Calculated properties

At the r2SCAN+rVV10 level, P21/m HfTe3(001) on P42/mnm GeO2(110) shows a shortest interatomic distance across the interface of 3.00 angstrom and an interface dipole of -0.829 eV.
According to DFT-HSE06, BiCrO₃ (space group C2/c, No. 15) has a computed direct gap Eg^dir of 3.01 eV.
At the r2SCAN+U+rVV10 level, K₃SrMn₂Cl₉ (space group P-3m1, No. 164) shows an n-type DOS effective mass of 0.79 m₀, an effective density of states for electrons at T = 300 K of 1.8e+19 per cm³, an E(next same-spin CB) − E(lowest CB) of 0.07 eV, an effective hole mass of 7.6 m₀, a DOS effective mass m*_DOS (holes) of 16 m₀ and an effective density of states in the valence band at 300 K of 1.5e+21 per cm³.
At the r2SCANh level, InF₃ (space group R-3c, No. 167) shows a cell parameter a of 5.331 angstrom and a lattice constant c of 14.530 angstrom. As measured, it has a = 5.419, c = 14.43 Å (VF3 type).